Simulation summary

According to r2SCAN+rVV10 with HSE06 band edges, O(Sb) in AlGa3Sb4 (space group No. 215) (at the defect's most favorable μ limit) (remark: further charges may be stable) has a formation energy with Fermi level in mid gap of 4.22 eV.